Calculated properties

[r2SCAN] Ag3AuPt2 (P-3m1): formation energy = -0.07 eV per atom
[PET-OMat-S (machine-learned potential)] Sn3Pb5 (P-43m): formation energy = 0.19 eV per atom
[r2SCAN] Ti2Ge3SiF18 (P-1): formation energy = -3.02 eV per atom
[vdW-DF3-opt2] Ti2V3Si4 (P21/c) (remark: doubtful: it includes the strain energy of another functional's geometry): formation energy = -0.71 eV per atom
[BEEF-vdW] FeMn2Zn (P4/mmm): formation energy = 0.12 eV per atom
[r2SCAN+U] MnCr2O4 (Fd-3m): formation energy = -2.34 eV per atom
[AM05] MoRh2Zn (P4/mmm): formation energy = -0.32 eV per atom
[r2SCAN] CdZn4Se2Te3 (R3m): formation energy = -0.65 eV per atom
[r2SCAN+D3(BJ)] F4S3SeZn4 (P1): formation energy = -1.47 eV per atom
[r2SCAN] GaPdY2 (Pmma): formation energy = -0.80 eV per atom
[r2SCAN] LaRu4Ge6 (I-42m): formation energy = -0.44 eV per atom
[PET-MAD (a learned potential that was trained on r2SCAN), at its own relaxed structure and not DFT's] L21 InPd2Ti: formation energy = -0.61 eV per atom
[r2SCAN] Li4Se4Ti (I-42m): formation energy = -1.37 eV per atom
[LDA] NbMo4Co (F-43m) (remark: not the ground state; doubtful: it includes the strain energy of another functional's geometry): formation energy = 0.46 eV per atom
[r2SCAN+rVV10] LaY2ScSe6 (R3): formation energy = -2.10 eV per atom
[r2SCAN] Ag3Zn2In (P-3m1): formation energy = 0.00 eV per atom